DFT results

Task: estimate the RPBE result for CdTiO2S (P4/mmm, No. 123).
Answer: cell volume V 76.56 Å³, number of atoms in the cell 5 and volume per atom 15.31 Å³

Task: estimate the r²SCAN result for AcAgOSe (P4/nmm, No. 129).
Answer: cell volume V (8 atoms) 171.1 Å³ and volume per atom 21.39 Å³

Q: What does PBE+U give for Sr6Gd2W3O18 (R-3m, No. 166)?
A: The cell volume V (hexagonal axes, Z = 3) is 1287 Å³.

Task: estimate the GGA-PBEsol result for FeSi2 (P4/mmm, No. 123).
Answer: cell volume V 36.56 Å³ and number of formula units Z 1

Q: What does GGA-PBEsol give for Ni4Au2Ag3 (C2/m, No. 12)?
A: The cell volume V is 250.2 Å³ and the number of formula units Z is 2.

Q: What does LDA give for rock salt TaN?
A: The cell volume V (Z = 4) is 82.81 Å³.

Q: What does revPBE give for InGaO3 (R3c, No. 161)?
A: The cell volume V (hexagonal axes, 30 atoms) is 352.2 Å³.

Q: What does rev-vdW-DF2 give for L12 TiIr3 (Pm-3m, No. 221)?
A: The cell volume V is 57.28 Å³, the number of formula units Z is 1 and the volume per atom is 14.32 Å³.

Q: What does HSE give for PtAuAgIn (P42/mmc, No. 131)?
A: The cell volume V (Z = 2) is 140.0 Å³.

Q: What does r²SCAN give for FeNi5Al4 (P4/mmm, No. 123)?
A: The cell volume V (Z = 1) is 117.0 Å³ and the volume per atom is 11.70 Å³.

Q: What does r²SCAN give for InBi (P63/mmc, No. 194)?
A: The cell volume V (4 atoms) is 123.5 Å³ and the volume per atom is 30.87 Å³.

Q: What does SevenNet-l3i5+D3(BJ) (machine-learned potential) give for Au2ZnGeS4 (I-42m, No. 121)?
A: The cell volume V (16 atoms) is 342.7 Å³.

Task: estimate the HSE result for Cd2Si2SbAs3 (C2).
Answer: cell volume V 407.2 Å³ and number of atoms in the cell 16

Q: What does GGA-PBEsol give for Ag12In3Au (Im-3m, No. 229)?
A: The cell volume V (32 atoms) is 558.3 Å³ and the volume per atom is 17.45 Å³.

Task: estimate the rVV10 result for BaPbNCl (Pmm2, No. 25).
Answer: cell volume V 110.9 Å³ and number of formula units Z 1

Q: What does r²SCAN give for La3ZnIn2 (P4/mmm, No. 123)?
A: The cell volume V is 176.7 Å³ and the number of atoms in the cell is 6.

Q: What does r²SCAN give for Ca3HfTi2O9 (P-3m1, No. 164)?
A: The cell volume V is 182.8 Å³ and the number of atoms in the cell is 15.

Q: What does GGA-PBEsol give for wurtzite SiGe (P63mc)?
A: The cell volume V (4 atoms) is 86.69 Å³.

Q: What does HSEsol give for IrRuNi4Al6 (I4mm, No. 107)?
A: The cell volume V is 289.7 Å³ and the number of formula units Z is 2.

Q: What does GGA-PBEsol give for Y3Pd3Si2Ge (P-62m)?
A: The cell volume V (9 atoms) is 164.4 Å³.

Q: What does r²SCAN give for Ag2SiS3 (Cc, No. 9)?
A: The cell volume V (24 atoms) is 507.0 Å³.

Q: What does r²SCAN+D3(BJ) give for Sr2TeBr2 (R-3m, No. 166)?
A: The cell volume V (hexagonal axes, 15 atoms) is 554.5 Å³ and the volume per atom is 36.97 Å³.

Task: estimate the GGA-PBE result for Li2AgAlN2 (Pmn21).
Answer: cell volume V 128.9 Å³ and number of formula units Z 2

Q: What does BLYP give for cubic perovskite SrTiO3?
A: The cell volume V is 62.91 Å³, the number of formula units Z is 1 and the volume per atom is 12.58 Å³.

Task: estimate the r²SCAN result for Ti2AgCd (P4mm).
Answer: cell volume V (Z = 1) 71.48 Å³ and volume per atom 17.87 Å³

Task: estimate the PET-MAD-S 1.6+D3(BJ) (machine-learned potential) result for CdCl2 (P-3m1).
Answer: cell volume V 74.01 Å³, number of atoms in the cell 3 and volume per atom 24.67 Å³

Q: What does GGA-PBE give for YPt2B (P6222, No. 180)?
A: The cell volume V (Z = 3) is 198.0 Å³.

Task: estimate the HSE result for TaW7 (C2/m, No. 12).
Answer: cell volume V 256.5 Å³ and number of formula units Z 2

Task: estimate the r²SCAN result for BaPd3Zn2 (P6/mmm, No. 191).
Answer: cell volume V (6 atoms) 113.6 Å³

Task: estimate the r²SCAN+U result for BaSrNiPoO6 (I-4, No. 82).
Answer: cell volume V (20 atoms) 273.8 Å³ and volume per atom 13.69 Å³

Task: estimate the LDA result for CaAg2SiSe3S (P1, No. 1) (remark: doubtful: it relaxed to a cell whose proportions differ from the given one's by over 8%).
Answer: cell volume V 176.2 Å³ and number of atoms in the cell 8

Task: estimate the r²SCAN result for PaON (P4/nmm, No. 129).
Answer: cell volume V 79.14 Å³, number of formula units Z 2 and volume per atom 13.19 Å³